MgHg2ZnS4 (I-42m, no. 121) by r2SCAN meta-GGA → formation enthalpy -0.8 eV atom⁻¹
La2Pt3Zn (Fmmm, no. 69) by r2SCAN meta-GGA → EFG tensor eigenvalue V_zz for Zn 10.7 ×10²¹ V/m², EFG asymmetry parameter η at the Zn site 0.31, Zn quadrupolar coupling magnitude 31.7 MHz, highest pure quadrupole resonance frequency of zinc 9.33 MHz
Nb2IrSi2 (P4/mbm) by r2SCAN meta-GGA → theoretical band gap including spin-orbit coupling 0.00 eV
MgNb3Ru4 (I4/mmm, no. 139) by r2SCAN meta-GGA → ħω_p,a 3.8 eV, plasma frequency ω_p along c 2.4 eV
Nb2Ru5Ir (Amm2, no. 38) by DFT (PBEsol) → softest optical mode frequency at q = 0 (negative if unstable) 41.10 cm⁻¹
Pa8HfS17 (C2/m, no. 12) by r2SCAN meta-GGA → EFG tensor eigenvalue V_zz for Hf -12.1 ×10²¹ V/m², EFG asymmetry parameter η at the Hf site 0.58, Hf quadrupolar coupling magnitude 984 MHz, highest pure quadrupole resonance frequency of hafnium 203 MHz
Sc3IrO (Cmcm, no. 63) by r2SCAN meta-GGA (remark: metallic, and in good metals electrons carry most of the heat) → bulk/shear modulus ratio 2.40, speed of sound (longitudinal) 5.40 km s⁻¹, transverse sound velocity 2.80 km s⁻¹, Debye-averaged speed of sound 3.13 km s⁻¹, θ_Debye 369 K, minimum phonon thermal conductivity 0.96 W m⁻¹ K⁻¹
InNbO4 (Cmcm) by MVS → average electron effective mass 0.78 m_e
BaCa2SbP (P4mm), at 300 K by r2SCAN+rVV10 → κ_L 2.6 W m⁻¹ K⁻¹, lattice contribution to thermal conductivity in the isotopically pure limit 2.6 W m⁻¹ K⁻¹, lattice thermal conductivity at a grain size of 100 nm 1.8 W m⁻¹ K⁻¹, lattice thermal diffusivity (D_lat) 2.5 mm²/s, heat capacity at constant volume (C_v) 1.04 MJ/(m³ K), heat-capacity-weighted anharmonic phonon linewidth as a percentage of frequency 2.2
YbCuSi (P63/mmc, no. 194) by r2SCAN meta-GGA → Si 3p orbital occupancy per atom 3.2, centre of gravity of the occupied Si 3p states with respect to the Fermi energy -2.30 eV
GdCu2O4 (C2/c), (111) surface, ending in O over O and GdO, from the bulk band edges by r2SCAN meta-GGA → surface ionization energy 5.2 eV
InAl2P2As (Cm, no. 8) by DFT-LDA (remark: without LO-TO splitting) → highest phonon wavenumber at q = 0 (without LO–TO splitting) 443 cm⁻¹
RbTl3Cl4 (Cmmm) by r2SCAN+rVV10 → centroid of the occupied Cl 3p PDOS (E_VBM = 0) -2.13 eV
La2Zn3Al6 (P-62m) by r2SCAN meta-GGA → bare intraband plasma frequency ħω_p 3.42 eV, lowest principal unscreened plasma frequency 2.89 eV, lowest plasmon excitation energy 13.47 eV, fraction of incident sunlight absorbed by an opaque specimen 41 %, visible transmittance T_vis at a film thickness of 10 nm 12 %, width of the hyperbolic region 0.00 eV
SiH3Te (P-1, no. 2) by r2SCAN+rVV10 shifted to the HSE06 gap → ε_inf 32.3, RI at 589 nm 1.51, long-wavelength Δn 7.455, refractive-index anisotropy at 589 nm 2.138, direct absorption onset at α = 1 μm⁻¹ 0.55 eV
glassy Hf27.9Y6.5O65.6 by r2SCAN+rVV10 (remark: a learned potential made the glass) → gravimetric density 8.682 g/cm³, Young's modulus 141.584 GPa, average number of nearest neighbors per cation 6.446, average bond length d_avg 2.146 Å, energy of formation from the elements -3.762 eV atom⁻¹
PbCdUO6 (Cmmm, no. 65) by HSEsol → theoretical smallest valence-to-conduction band separation at the same k-point 1.80 eV, volumetric mass density 8.72 g/cm³, E_compound − E_competing phases 34 meV atom⁻¹
WSSe on PtSSe by r2SCAN+rVV10 → binding energy E_b 16.16 meV/Å², d_int 3.563 Å, interlayer dipole step -0.069 eV
Sc3Al2N5 (R-3m, no. 166), (0001) in-plane biaxial strain of +1% by GW (G0W0@r2SCAN) → theoretical band-gap energy 1.7 eV
LaRh6P4 (P-6m2, no. 187) by r2SCAN meta-GGA → d_NN(Rh–P) 2.37 Å, d_NN(La–P) 3.00 Å
Nb3TeI6Br (P3m1, no. 156) by rev-vdW-DF2 → monolayer ionization potential 5.21 eV, net sheet magnetisation of a free-standing layer 0 μB per nm², theoretical difference between the minimum direct gap and the fundamental band gap of the freestanding monolayer 0.02 eV, theoretical band gap increase from bulk to freestanding monolayer 0.18 eV
BaH2TeO2F4 (Pmn21, no. 31), holes by HSE06 with spin–orbit coupling (remark: The holes are so heavy that they may hop rather than move in bands, which the calculation assumes) → maximum PF/τ at 600 K 8.2 ×10¹⁰ W/(m K² s), maximum PF/τ at 900 K 7.6 ×10¹⁰ W/(m K² s)
ZnGa2GeN4 (I-42m, no. 121), C on the N site (C_N) by HSE06 hybrid DFT → ε(0/−1) − E_v 1.22 eV, E_c − ε(0/−1) 1.77 eV
Ti3Ni2Ir (Cmmm, no. 65) by r2SCAN meta-GGA → mean atoms-in-molecules (AIM) basin volume for Ti 9.8 Å³, mean atoms-in-molecules (AIM) basin volume for Ni 16.4 Å³, mean atoms-in-molecules (AIM) basin volume for Ir 21.3 Å³
C9H6CoN8O2 (C2, no. 5) by r2SCAN+rVV10 → bulk layer spacing d 7.67 Å, min. interlayer contact length 2.02 Å
BaTeS3 (Pnma, no. 62) by r2SCAN+rVV10 → α_a (300 K) 30.0 ×10⁻⁶ K⁻¹, b-axis CTE at 300 K 17.5 ×10⁻⁶ K⁻¹, coefficient of thermal expansion (CTE) in the c direction at 300 K 13.0 ×10⁻⁶ K⁻¹
Hf5Al4 (P63/mcm, no. 193) by PET-OMat-S (machine-learned potential) → softest optical mode frequency at q = 0 (negative if unstable) 49.06 cm⁻¹
K2InAs2 (C2/m, no. 12) by r2SCAN+rVV10 → formation enthalpy -0.5 eV atom⁻¹
Cu7MgRh6O14 (R-3, no. 148) by r2SCAN meta-GGA → compression modulus 173 GPa
Hg2MoO3(SeO3) (Pbcm) by r2SCAN with spin–orbit coupling → magnitude of the valence-band spin splitting 0.00 meV, k-linear spin-splitting coefficient of the valence band 0.00 eV Å, spin-orbit-induced spin splitting in the conduction band 0.00 meV, spin-splitting coefficient α_CB 0.00 eV Å
C22H18CuN2O18Yb2 (P-1, no. 2) by r2SCAN+rVV10 shifted to the HSE06 gap → refractive index at 589 nm at 39° to the c axis 1.55, refractive index n at 25° from [010] (λ = 589 nm) 1.66, refractive index at 589 nm at 53° to the c axis 1.80
Tl2AgVBr6 (P-1) by r2SCAN+U+rVV10 shifted to the HSE06 gap → theoretical absorption edge offset above E_g 0.09 eV, direct absorption onset at α = 10 μm⁻¹ 3.42 eV, α_dir(589 nm) 0.00 per μm, limiting efficiency of a 0.5-micrometre-thick solar cell based on the direct absorption spectrum 14.2 %